First-principles data

With DFT (LDA), we obtain for spinel ZnCr$_2$Se$_4$ a unit cell volume of 1081 Å³ and a number of formula units Z of 8.
Calculations on Li$_2$AgSn (space group F$\bar{4}$3m) with DFT (r2SCAN) yield a volume of the unit cell of 280.1 Å³ and a number of atoms in the cell of 16.